compound; space group; functional; result
orthorhombic CaPu2F11; Ibam; r²SCAN+U; "mean Ca Bader volume 11.7 Å3; mean Pu Bader volume 15.1 Å3; mean F Bader volume 15.6 Å3"
monoclinic NaTl3Tc2O8; C2/m; r2SCAN; "mean Na Bader volume 8.7 Å3; mean Tl Bader volume 27.8 Å3; mean Tc Bader volume 11.7 Å3; mean O Bader volume 16.3 Å3"
orthorhombic NbVCoPt; Pmmm; r2SCAN; "mean Nb Bader volume 13.4 Å3; mean V Bader volume 10.3 Å3; mean Co Bader volume 12.9 Å3; mean Pt Bader volume 20.3 Å3"
rhombohedral YMg2Au2Zn2; R-3m; r2SCAN; "mean Y Bader volume 15.9 Å3; mean Mg Bader volume 7.1 Å3; mean Au Bader volume 34.7 Å3; mean Zn Bader volume 18.7 Å3"
ScTaRh2Bi2; Pmn21; r2SCAN; "mean Sc Bader volume 11.9 Å3; mean Ta Bader volume 16.6 Å3; mean Rh Bader volume 22.2 Å3; mean Bi Bader volume 27.1 Å3"
GaCrWO6; P42nm; r²SCAN+U; "mean Ga Bader volume 6.9 Å3; mean Cr Bader volume 7.7 Å3; mean W Bader volume 8.4 Å3; mean O Bader volume 11.7 Å3"
triclinic Eu2SiO4(CO3); P-1; r2SCAN; "mean Eu Bader volume 14.8 Å3; mean Si Bader volume 2.8 Å3; mean C Bader volume 2.7 Å3; mean O Bader volume 13.8 Å3"
monoclinic KCrP2SeS6; C2; r²SCAN+rVV10; "mean K Bader volume 22.3 Å3; mean Cr Bader volume 9.9 Å3; mean P Bader volume 11.0 Å3; mean Se Bader volume 29.6 Å3; mean S Bader volume 29.1 Å3"
monoclinic BaLa2F8; C2/m; r2SCAN; "mean Ba Bader volume 25.5 Å3; mean La Bader volume 17.8 Å3; mean F Bader volume 14.8 Å3"
orthorhombic RhCu5Al6; Cmmm; r2SCAN; "mean Rh Bader volume 25.1 Å3; mean Cu Bader volume 17.4 Å3; mean Al Bader volume 7.2 Å3"
monoclinic TlCaVBr6; C2/c; r²SCAN+U+rVV10; "mean Tl Bader volume 32.3 Å3; mean Ca Bader volume 13.7 Å3; mean V Bader volume 10.4 Å3; mean Br Bader volume 39.1 Å3"
monoclinic Ba4SbAsCl2; P2/m; r²SCAN+rVV10; "mean Ba Bader volume 30.6 Å3; mean Sb Bader volume 55.8 Å3; mean As Bader volume 48.3 Å3; mean Cl Bader volume 36.8 Å3"
monoclinic Au2SbP2; C2/m; r2SCAN; "mean Au Bader volume 22.7 Å3; mean Sb Bader volume 24.7 Å3; mean P Bader volume 18.8 Å3"
LiSrTiF6; Cc; r²SCAN+U; "mean Li Bader volume 2.9 Å3; mean Sr Bader volume 17.6 Å3; mean Ti Bader volume 8.0 Å3; mean F Bader volume 15.9 Å3"
monoclinic Ag3As11; Cm; r²SCAN+rVV10; "mean Ag Bader volume 23.6 Å3; mean As Bader volume 24.6 Å3"
Ag2CuSbS4; I-42m; r2SCAN; "mean Ag Bader volume 21.9 Å3; mean Cu Bader volume 14.1 Å3; mean Sb Bader volume 20.1 Å3; mean S Bader volume 25.3 Å3"
Pb4Sn3WO13; R3m; r2SCAN; "mean Pb Bader volume 21.7 Å3; mean Sn Bader volume 9.9 Å3; mean W Bader volume 8.6 Å3; mean O Bader volume 13.4 Å3"
rhombohedral Mg4AuGa; R-3m; r2SCAN; "mean Mg Bader volume 8.1 Å3; mean Au Bader volume 50.3 Å3; mean Ga Bader volume 49.3 Å3"
Cs2SrAs2O7; C2/c; r2SCAN; "mean Cs Bader volume 34.2 Å3; mean Sr Bader volume 17.6 Å3; mean As Bader volume 8.0 Å3; mean O Bader volume 17.7 Å3"
orthorhombic K2Sb(SO4)F3; P212121; r2SCAN; "mean K Bader volume 19.9 Å3; mean Sb Bader volume 19.3 Å3; mean S Bader volume 3.6 Å3; mean O Bader volume 17.2 Å3; mean F Bader volume 16.0 Å3"
Ta2Mn3Ge; P63/mmc; r2SCAN; "mean Ta Bader volume 15.5 Å3; mean Mn Bader volume 12.3 Å3; mean Ge Bader volume 15.8 Å3"
orthorhombic ZrTi2Al3; Cmmm; r2SCAN; "mean Zr Bader volume 17.4 Å3; mean Ti Bader volume 13.2 Å3; mean Al Bader volume 19.9 Å3"
tetragonal Cu2AuAsS4; I-42m; r2SCAN; "mean Cu Bader volume 13.4 Å3; mean Au Bader volume 23.7 Å3; mean As Bader volume 15.7 Å3; mean S Bader volume 22.0 Å3"
monoclinic Na2VCl6; P21/c; r²SCAN+U; "mean Na Bader volume 9.6 Å3; mean V Bader volume 8.3 Å3; mean Cl Bader volume 30.4 Å3"